Task: estimate the TPSS result for hexagonal diamond Si (space group P63/mmc).
Answer: theoretical E$_{g}$^dir 1.247 eV
Experimentally, Si (Fd-3m) has a smallest direct gap of 3.48 eV.